DFT results

[HSE06] Hf1 K2 Pb1 Te4 (P2/m, No. 10): lowest ω_opt(Γ) (< 0 if imaginary) = 37.00 cm⁻¹
[r2SCAN] Hf1 O4 Sn1 (C2/m, No. 12): lowest ω_opt(Γ) (< 0 if imaginary) = 72.40 cm⁻¹
[HSE06] ordered InAs0.25P0.75 (Pm-3m, No. 221), +2% uniaxial strain along [110], other dimensions held: lowest ω_opt(Γ) (< 0 if imaginary) = 42.60 cm⁻¹
[MACE-MPA-0 (machine-learned potential)] Hf4 Rh1 Zn1 (P4/mmm, No. 123), +1% biaxial strain in the (001) plane: lowest ω_opt(Γ) (< 0 if imaginary) = 58.51 cm⁻¹